Calculated properties

Sr$_2$ZnNpO$_6$ in C2/m by r2SCAN -> energy above the convex hull 26 meV/atom, atomisation energy per atom 5.58 eV atom⁻¹, ρ 6.98 g/cc, formation energy with SOC -2.959 eV atom⁻¹
CoCr(BO$_3$)$_2$ in R$\bar{3}$ by r2SCAN+U -> energy above the convex hull 30 meV/atom, ρ 4.57 g/cc
Ac6MoO12 in R-3 by r2SCAN -> energy above the convex hull 31 meV/atom, atomisation energy per atom 6.57 eV atom⁻¹, ρ 8.20 g/cc, formation energy with SOC -3.362 eV atom⁻¹
KTl2NdI6 in R3, no. 146 by r2SCAN+rVV10 (remark: 4f levels left out) -> energy above the convex hull 66 meV/atom, ρ 4.86 g/cc, formation energy with SOC -1.207 eV atom⁻¹
C$_2$H$_9$FeNO$_7$P$_2$ in P$\bar{1}$ by r2SCAN+U+rVV10 -> energy above the convex hull 90 meV/atom, ρ 2.34 g/cc
CuCdPu$_2$O$_8$ in Cmmm by r2SCAN+U -> energy above the convex hull 150 meV/atom, ρ 8.45 g/cc
SrAg$_2$V$_4$O$_{12}$ in P4/nbm by r2SCAN -> energy above the convex hull 0.0 meV/atom, atomisation energy per atom 5.51 eV atom⁻¹, ρ 4.20 g/cc
CuFe$_3$Cr$_8$S$_{16}$ in R3m by r2SCAN -> energy above the convex hull 2 meV/atom, atomisation energy per atom 4.26 eV atom⁻¹, ρ 3.93 g/cc